With r2SCAN meta-GGA, we obtain for Al6CrTi [P4/mmm, #123] an absorptive part of the interband relative permittivity at 0.5 eV of 42, an absorptive part of the interband relative permittivity at 0.75 eV of 49, an absorptive part of the interband relative permittivity at 1 eV of 38, an absorptive part of the interband relative permittivity at 1.25 eV of 31, an absorptive part of the interband relative permittivity at 1.5 eV of 29 and an absorptive part of the interband relative permittivity at 2 eV of 27.